Sr3GeO5 (Pa-3, no. 205) by r2SCAN+rVV10 → surface energy γ of the lowest-energy face in its most stable termination 1.12 J m⁻²
Sc3SbTe2 (R-3m, no. 166) by r2SCAN+rVV10 → surface energy γ of the lowest-energy face in its most stable termination 0.73 J m⁻², work function ϕ of the energetically favoured termination of the easiest-to-form crystal face 3.92 eV